tetragonal Hf2Ir (I4/mcm) | DFT-PBEsol | cell volume V (12 atoms): 231.4 Å³ | volume per atom: 19.29 Å³
tetragonal CdHgSe2 (P-4m2) | DFT-r2SCAN | cell volume V: 117.2 Å³ | number of formula units Z: 1 | volume per atom: 29.29 Å³
monoclinic Lu4YAc3O12 (Pm) | DFT-r2SCAN | cell volume V (20 atoms): 297.6 Å³ | volume per atom: 14.88 Å³
cubic MnCo (Pm-3m) | DFT-HSE06 (remark: doubtful) | cell volume V: 28.34 Å³ | number of formula units Z: 1
monoclinic Cd5Si5Sb2As8 (C2) | DFT-r2SCAN | cell volume V: 2012 Å³ | number of formula units Z: 4
chalcopyrite CuGaS2 (I-42d) | DFT-HSE06 | cell volume V: 302.5 Å³ | number of formula units Z: 4
monoclinic CdSbS2Cl (C2/m) | MACE-MPA-0 (machine-learned potential) | cell volume V: 507.9 Å³ | number of atoms in the cell: 20
LiNbIrTl (F-43m) | DFT (LDA) | cell volume V: 249.5 Å³ | number of atoms in the cell: 16